DFT results

Formula  Functional  Remark  Hole barrier [eV]
crystalline Cr3Ag/ZrO2  r²SCAN with HSE06 band edges  a learned potential made the glass; doubtful  3.933
Mn3Zn/HfO2  r²SCAN with HSE06 band edges  a learned potential made the glass; doubtful  3.98
GaN/Nb0.6Si0.4O1.4N0.6 interface  r²SCAN with hybrid band edges  a learned potential made the glass  0.351
crystalline AlHf/HfSiO4, with 4.5 O/nm² at the interface  r²SCAN with HSE06 band edges  a learned potential made the glass; doubtful  4.829